Ba1 O5 Ru1 Sr2 in Immm; r2SCAN; largest spin moment within a sphere 1.09 μB